DFT results

LDA run on hexagonal aluminum nitride (P6̄m2, #187) finished: conventional cell volume = 44.57 Å³, number of atoms in the cell = 4
HSE06 run on tetragonal LaPt₂Ga₂ (P4/nmm, #129) finished: conventional cell volume = 194.2 Å³, number of atoms in the cell = 10, volume per atom = 19.42 Å³
PET-OMAD-S (machine-learned potential) run on orthorhombic Ca₄SSe₃ (Cmmm, #65) finished: conventional cell volume = 391.8 Å³, number of formula units Z = 2
optB88-vdW run on monoclinic IrAlCl₆ (C2/m, #12) finished: conventional cell volume = 713.0 Å³, number of formula units Z = 4
LDA run on CdMnSe2 (P3m1) finished: conventional cell volume = 102.4 Å³, number of atoms in the cell = 4
r2SCAN run on trigonal Pb₃Cu₂Zn₂P₄ (P3̄m1, #164) finished: conventional cell volume (11 atoms) = 221.3 Å³, volume per atom = 20.11 Å³
r2SCAN run on monoclinic La₂WO₅ (C2/m, #12) finished: conventional cell volume = 979.2 Å³, number of formula units Z = 8
revTPSS run on spinel iron chromium sulfide (Fd3̄m, #227) finished: conventional cell volume = 964.3 Å³, number of atoms in the cell = 56